Q: What does r2SCAN give for TiCd [P4/mmm]?
A: The unit-cell volume (2 atoms) is 37.32 Å³.

Task: estimate the PBEsol result for Sc3Cd3CN [P3m1].
Answer: unit-cell volume (8 atoms) 135.0 Å³

Q: What does r2SCAN give for La2Ni2In [P4/mbm]?
A: The unit-cell volume is 225.1 Å³ and the number of atoms in the cell is 10.

Q: What does r2SCAN give for selenious anhydride (SeO2) [P212121]?
A: The unit-cell volume (12 atoms) is 179.3 Å³.

Task: estimate the r2SCAN result for CmSbS [P4/nmm].
Answer: unit-cell volume (6 atoms) 148.4 Å³

Q: What does PET-OMAD-S+D3(BJ) (machine-learned potential) give for ScInN2 [R-3m]?
A: The unit-cell volume (hexagonal axes) is 277.6 Å³ and the number of formula units Z is 6.

Task: estimate the PET-OMat-S (machine-learned potential) result for PdNiGe [P4/nmm].
Answer: unit-cell volume (6 atoms) 83.01 Å³ and volume per atom 13.84 Å³

Q: What does r²SCAN+rVV10 give for Cu2GeTe2Se [Cmc21]?
A: The unit-cell volume is 591.1 Å³ and the number of atoms in the cell is 24.

Q: What does HSE06 give for BaInGeH [P3m1]?
A: The unit-cell volume is 95.61 Å³ and the number of atoms in the cell is 4.

Task: estimate the r2SCAN result for IrSbTe [P213].
Answer: unit-cell volume 268.0 Å³ and number of atoms in the cell 12

Task: estimate the r2SCAN result for Co2Rh3Ge3 [Pbam].
Answer: unit-cell volume (Z = 2) 214.6 Å³

Q: What does MACE-MPA-0+D3(BJ) (machine-learned potential) give for C4H12F4O2Se2Sn2 [P-1]?
A: The unit-cell volume is 346.4 Å³ and the number of formula units Z is 1.